* BGe2Li2Ru2 (Cmcm): r2SCAN largest atomic moment 0.45 μB, magnetisation 0.00 T, size of the spin polarisation at Fermi level 0.00 %, lead of parallel spins over the best other order -13 meV per magnetic atom
* Ba8Al10O5(BO3)12 (P-1): r2SCAN bulk over shear modulus 1.98, longitudinal sound speed 5.65 km/s, transverse sound speed 3.11 km/s, mean sound speed 3.46 km/s, Debye temperature 437 K, minimum lattice thermal conductivity 1.2 W/(m K)
* O4RuZn (P2/c), gap: HSE06: Meep, on r²SCAN with the gap of HSE06 mask's difference in best focus between two pitches 9.6 nm, contrast of the mask's dense lines 100 %
* tetragonal Ba2ZrO4 (001) on a cubic BaZrO3 (100) substrate: r²SCAN+rVV10 work of separation 2.78 J/m², shortest distance across 2.09 Å, interface dipole -1.58 eV
* ErSF (P4/nmm), neutral S vacancy, S-rich: r2SCAN unrelaxed formation energy 4.46 eV, change of net moment without 4f moments 0.1 μB
* Ga3K2 (I4/mmm): r2SCAN mean longitudinal polar phonon 13 meV
* Br8H2KRe (P-1): r²SCAN+rVV10 energy above hull 33 meV/atom, cohesive energy 2.71 eV/atom, density 4.16 g/cm³, formation energy with spin-orbit coupling -0.582 eV/atom
* Y2Ga3 (Fdd2): r2SCAN bulk modulus 78 GPa
* MnZn17Zr (R3m): r2SCAN site moments (Zr) 0.09 μB, site moments (Mn) 4.20 μB
* a-GeS (atomic ratio Ge:S = 38:62): r²SCAN+rVV10 (remark: a learned potential made the glass; this method failed its lab check; its conductivities tend to be low) Allen-Feldman thermal conductivity at 300 K 0.228 W/(m K), thermal diffusivity at 300 K 0.163 mm²/s
* Ca4O6Ru (R-3c), (01-12)-oriented surface, terminated by a half layer of Ca over O, from the bulk band edges: r2SCAN (remark: The ionisation energy lies outside the usual range, so it may be wrong) surface ionization energy 1.22 eV
* Au2RhSc (P4/mmm): r2SCAN resistivity times mean free path along worst axis 49.8 ×10⁻¹⁶ Ω m²
* Pd2TaZn (P4/mmm): r2SCAN field gradient Vzz (Ta) -1.28 ×10²¹ V/m², field gradient's asymmetry (Ta) 0.00, quadrupole coupling size (Ta) 98.1 MHz, highest NQR line (Ta) 21.0 MHz, field gradient Vzz (Pd) 0.21 ×10²¹ V/m², field gradient's asymmetry (Pd) 0.00
* AuInPd6 (C2/m): r2SCAN field gradient Vzz (In) 0.62 ×10²¹ V/m², quadrupole coupling size (In) 11.5 MHz, highest NQR line (In) 1.92 MHz
* CaSn3GeO9 (C2): MACE-MPA-0 (machine-learned potential) formation energy -1.87 eV/atom
* BaO11Ti5 (P21/c), Ti self-interstitial (Ti(i)), under the most favorable growth conditions for the defect: r²SCAN with HSE06 band edges (remark: further charges may be stable) formation energy with Fermi level at valence band top (charge +4) -13.77 eV, formation energy with Fermi level at valence band top (charge +3) -10.40 eV, formation energy with Fermi level at valence band top (charge +2) -6.70 eV, formation energy with Fermi level at valence band top (charge +1) -3.01 eV, formation energy with Fermi level at valence band top (charge 0) 0.74 eV
* B7CoY3 (Cmcm): r2SCAN bulk modulus 159 GPa
* As2SeS2 (P21/c): phonons at Γ and the response to a field (r²SCAN+rVV10) static permittivity, as AMSET was given it 11.8, polar phonon's effective energy 24 meV
* CuMgP2O7 (C2): r2SCAN electron mass (along b) 15 m_e, electron mass (at 17° from [101]) 16 m_e
* CLu2Os2Si2 (C2/m): r2SCAN field gradient Vzz (Lu) -5.96 ×10²¹ V/m², quadrupole coupling size (Lu) 503 MHz, highest NQR line (Lu) 108 MHz, field gradient Vzz (Si) 3.23 ×10²¹ V/m², field gradient's asymmetry (Si) 0.85
* Cu2Li19Si8Zn3 (P-4), wavelength: 633, thickness: 10: PBEsol, for the best-conducting or the mean polarisation energy of the lowest plasmon for the best-conducting or the mean polarisation 1.72 eV
* HgPb3Se4 (P1): PET-OMAD-S (machine-learned potential) (remark: without LO-TO splitting) highest zone-center phonon frequency 190 cm-1
* fergusonite ErO4Ta (C2/c): r2SCAN field gradient Vzz (Ta) -26.1 ×10²¹ V/m², field gradient's asymmetry (Ta) 0.25, quadrupole coupling size (Ta) 1998 MHz, highest NQR line (Ta) 425 MHz
* MgMoN2 (P63/mmc), Co on Mg's site: r²SCAN with HSE06 band edges transition level above valence band (0/-1) 0.65 eV, transition level below conduction band (0/-1) 0.59 eV
* Ba2H6MnO16P4 (P21/c): r²SCAN+U hole mass (along a) 11 m_e
* Cu2MgS4Sn (P-42m): SCAN+rVV10 computed band gap 0.30 eV; vs experiment: Cu2MgS4Sn (I-42m): band gap 1.6 eV
* In4SnTe5 (I4/mmm): r²SCAN+rVV10 resistivity times mean free path along worst axis 17.9 ×10⁻¹⁶ Ω m²
* a-Nb27.1Si1.7O71.2: r²SCAN+rVV10 (remark: a learned potential made the glass) harmonic heat capacity (500 K) 0.589 J/(g K), harmonic heat capacity (600 K) 0.611 J/(g K)
* AuCl3Cs8 (C2/m): r²SCAN+rVV10 cohesive energy 2.33 eV/atom, density 3.00 g/cm³, formation energy with spin-orbit coupling -1.157 eV/atom
* BiOSc2 (P4/nmm): PBEsol phonon-limited resistivity at 300 K 39.8 μΩ cm
* AlCo6Ga7Ir4Zn2 (C2/m), (11-1)-oriented surface: PBEsol surface energy 2.10 J/m2
* Ba8Hf3O24Ta4 (P-3m1): r2SCAN density 8.08 g/cm³, energy above competing phases -3 meV/atom, cohesive energy 6.92 eV/atom